Computed values

Co3Pt2 (P-3m1), -1.5% biaxial strain parallel to (0001)
functional: PBEsol+DMFT
electronic specific-heat coefficient γ: 82.60 mJ/(mol K²)

LaY3Co4 (Imm2)
functional: PBEsol+DMFT
electronic specific-heat coefficient γ: 68.384 mJ/(mol K²)

Mg2Co5B4 (Fmmm)
functional: PBEsol, quasi-harmonic to first order, at constant pressure, with the electrons' part, if any
heat capacity at constant pressure at 300 K by PBEsol: 221 J/(mol K)

Hg4BeSe5 (I-4)
functional: r2SCAN+rVV10
phonon contribution to the entropy (T = 50 K): 121 J/(mol K)
phonon contribution to the entropy (T = 100 K): 224 J/(mol K)
phonon contribution to the entropy (T = 200 K): 364 J/(mol K)
phonon contribution to the entropy (T = 298 K): 455 J/(mol K)
phonon contribution to the entropy (T = 600 K): 624 J/(mol K)
phonon contribution to the entropy (T = 1000 K): 750 J/(mol K)